DFT results

Al₆PtGd₂Si₄ (No. 166); DFT-r2SCAN; absorptive part ε2 of the interband dielectric function averaged from 800 to 2500 nm 18
RhRuCaP₂ (No. 119); DFT-r2SCAN; absorptive part ε2 of the interband dielectric function averaged from 800 to 2500 nm 22
AuLaSrSi₃ (No. 69); DFT-r2SCAN; absorptive part ε2 of the interband dielectric function averaged from 800 to 2500 nm 14
La3RuBi (P63/mmc); r²SCAN+rVV10; absorptive part ε2 of the interband dielectric function averaged from 800 to 2500 nm 24
Sn₃Zn₆Ca₂ (No. 189); DFT-r2SCAN; absorptive part ε2 of the interband dielectric function averaged from 800 to 2500 nm 19
TiNiSn (titanium nickel tin) (No. 62); DFT-r2SCAN; absorptive part ε2 of the interband dielectric function averaged from 800 to 2500 nm 32
Tm5Si2Sb2 (Cmce); DFT-r2SCAN; absorptive part ε2 of the interband dielectric function averaged from 800 to 2500 nm 17
Sc5CuIn4 (P4/mmm); DFT-r2SCAN; absorptive part ε2 of the interband dielectric function averaged from 800 to 2500 nm 26